{"compound": "HfS", "space_group": "I41md", "method": "HSE06", "remark": "doubtful: it includes the strain energy of another functional's geometry", "heat of formation [eV atom⁻¹]": -1.66}
{"compound": "Pd8Se", "space_group": "P-62m", "method": "r2SCAN", "heat of formation [eV atom⁻¹]": 0.03}
{"compound": "ordered PbGe0.25Sn0.75", "space_group": "Cmm2, no. 35", "method": "rev-vdW-DF2", "remark": "doubtful: it includes the strain energy of another functional's geometry", "heat of formation [eV atom⁻¹]": 0.21}
{"compound": "LaNi4Al2", "space_group": "I4/mmm, no. 139", "method": "BEEF-vdW", "heat of formation [eV atom⁻¹]": -0.50}
{"compound": "Ta4Pd3Se12", "space_group": "C2/m, no. 12", "method": "r2SCAN+rVV10", "heat of formation [eV atom⁻¹]": -0.75}
{"compound": "Sc5CoGa4", "space_group": "P4/mmm, no. 123", "method": "SevenNet-0 (machine-learned potential)", "heat of formation [eV atom⁻¹]": -0.59}
{"compound": "KW2SbO8", "space_group": "P1, no. 1", "method": "r2SCAN", "heat of formation [eV atom⁻¹]": -2.12}
{"compound": "orthorhombic OsB2", "method": "PBE+D3", "heat of formation [eV atom⁻¹]": -0.23}